MgTi₂C [#160] by r2SCAN → unit cell volume (hexagonal axes, Z = 3) 185.6 Å³
TaTiN₂ [#150] by HSEsol+SOC → unit cell volume (12 atoms) 127.1 Å³, volume per atom 10.59 Å³
LaF2I [R-3m] by rev-vdW-DF2 → unit cell volume (hexagonal axes) 535.1 Å³, number of formula units Z 6
Hf₄TiW [#38] by HISS → unit cell volume 248.3 Å³, number of formula units Z 2
Rb₃TaSe₃Te [#36] by r2SCAN → unit cell volume 1230 Å³, number of formula units Z 4
BiBeCl₅ [#2] by r2SCAN+rVV10 → unit cell volume (Z = 2) 347.5 Å³, volume per atom 24.82 Å³
Pt₃Al [#221] by LDA → unit cell volume 57.19 Å³, number of formula units Z 1, volume per atom 14.30 Å³
CoGa₄Al [#140] by r2SCAN → unit cell volume 368.2 Å³, number of atoms in the cell 24
Sr2HfTiO6 [I4/m] by r2SCAN → unit cell volume 255.7 Å³, number of formula units Z 2
CoGaAl [P42/mmc] by TM → unit cell volume 86.43 Å³, number of atoms in the cell 6, volume per atom 14.40 Å³
Ba₃FeSn₂O₉ [#164] by PBEsol → unit cell volume (Z = 1) 200.3 Å³
In₄NPAs₂ [#160] by GFN1-xTB (tight binding) → unit cell volume (hexagonal axes) 589.8 Å³, number of atoms in the cell 24